DFT results

Formula  Space group  Case  Theory  Mean lattice thermal conductivity at 300 K by the Boltzmann equation in PBEsol [W/(m K)]  Lattice thermal conductivity in its worst direction at 300 K by the Boltzmann equation in PBEsol [W/(m K)]  Ratio of the best direction's lattice thermal conductivity to the worst's at 300 K by the Boltzmann equation in PBEsol  Mean width of the phonons, as a share of their frequency, at 300 K by the Boltzmann equation in PBEsol [%]  Share of the lattice thermal conductivity that is tunnelling between modes at 300 K by the Boltzmann equation in PBEsol [%]  measured
ceria (CeO2)  Fm-3m  temperature: 300  Boltzmann equation in PBEsol  15.24  15.24  1.00  2.09  3.12  thermal conductivity = 11.5 W/(m K) (ceramic, 311 K, not fully dense, bulk density 6.20 g/cm3, high vacuum apparatus)